First-principles data

| crystal | space group | method | remark | result |
|---|---|---|---|---|
| Br6PoRb2 | I4/m | r2SCAN+rVV10 | - | total spin moment per formula unit 0.00 μB |
| Pb2Ru3Se2 | R-3m | DFT (PBEsol) | another spin order may be lower | total magnetic moment 1.10 μB per formula unit |
| γ-Ag9In4 | - | DFT (r2SCAN) | - | total spin moment per formula unit 0.00 μB |
| Cs2In3 | I4/mmm | DFT (r2SCAN) | - | total magnetic moment per formula unit 0.00 μB |
| In2Na3Sn | I41/amd | DFT (r2SCAN) | - | magnetic moment 0.00 μB/formula unit |
| SiTiZr2 | R-3m | DFT (PBE) | not the ground state | total spin moment per formula unit 0.00 μB |
| FeHfMnSi2 | I-4m2 | hybrid DFT (HSE06) | doubtful: it relaxed to a cell whose proportions differ from the given one's by over 8%; another spin order may be lower | net moment per formula unit 5.77 μB |
| AlBe2Cl8Ge4LiS8 | C2 | DFT (r2SCAN) | - | magnetic moment per formula unit 0.00 μB |
| Al4BaO8Pb | Pm | hybrid DFT (HSE06) | - | net moment per formula unit 0.00 μB |
| AlAuCa | Pnma | DFT (r2SCAN) | - | total spin moment 0.00 μB per formula unit |
| CoRuSnTi | F-43m | DFT (r2SCAN) | - | total magnetic moment 0.00 μB per formula unit |
| Mn5O12Si3 | I41/a | r2SCAN+U | - | total spin moment 23.0 μB/formula unit |